Computed values

crystal	space group	theory	result
CuFeRh₄O₈	F4̄3m	r2SCAN+U	unit cell volume (56 atoms) 618.2 Å³
Au₂In₃Sn	Pn3̄m	r²SCAN	unit cell volume 288.5 Å³; number of atoms in the cell 12
TiPt₅	Cmmm	SevenNet-l3i5 (machine-learned potential)	cell volume 186.1 Å³; number of atoms in the cell 12; volume per atom 15.51 Å³
In₄Al₃NAs₆	R3m	r²SCAN	unit-cell volume (hexagonal axes, Z = 3) 1011 Å³